formula & symmetry & functional & result \\
\hline
FeNi3 & P63/mmc & r²SCAN & unit-cell volume 86.56 Å³; number of formula units Z 2 \\
trigonal AlGa2As2Sb & P3m1, #156 & PET-OMat-S (machine-learned potential) & unit-cell volume 154.4 Å³; number of formula units Z 1 \\
K2TeI3Br & Fmm2 & PBEsol & unit-cell volume (28 atoms) 1145 Å³ \\
tetragonal PaAs2 & P4/nmm, #129 & r²SCAN & unit-cell volume (6 atoms) 131.1 Å³ \\
CdHgTe2 & P3m1 & Stillinger-Weber (force field) & unit-cell volume 135.4 Å³; number of atoms in the cell 4 \\
trigonal Mg2SrSb2 & P-3m1, #164 & r2SCAN+rVV10 & unit-cell volume 150.1 Å³; number of atoms in the cell 5 \\
rhombohedral BaGe2P2 & R-3m, #166 & rev-vdW-DF2 & unit-cell volume (hexagonal axes) 355.2 Å³; number of formula units Z 3; volume per atom 23.68 Å³ \\
AgIn & Pmma & vdW-DF3-opt1 & unit-cell volume 79.32 Å³; number of atoms in the cell 4; volume per atom 19.83 Å³ \\